Calculated properties

formula  space group  method  result
trigonal CaMgNi2Ge2  P-3m1  DFT-r2SCAN  orbital-resolved DOS at EF for Ca 3d (eV⁻¹ per Ca atom) 0.35; orbital-resolved DOS at EF for Ni 3d (eV⁻¹ per Ni atom) 0.52; orbital-resolved DOS at EF for Ge 4s (eV⁻¹ per Ge atom) 0.024; orbital-resolved DOS at EF for Ge 4p (eV⁻¹ per Ge atom) 0.50
tetragonal SmIr2Si2  I4/mmm  DFT-r2SCAN  mean coefficient of linear thermal expansion at 100 K 4.3 ppm/°C; mean coefficient of linear thermal expansion at 200 K 6.3 ppm/°C; mean coefficient of linear thermal expansion at 300 K 7.0 ppm/°C; mean coefficient of linear thermal expansion at 400 K 7.3 ppm/°C; mean coefficient of linear thermal expansion at 500 K 7.5 ppm/°C; mean coefficient of linear thermal expansion at 700 K 7.6 ppm/°C
triclinic La4Pd9Al24  P-1  DFT-r2SCAN  average QTAIM charge of La 1.25 e
Ti2TaNi  P4/mmm  r2SCAN+rVV10  volume 15.4 Å³/atom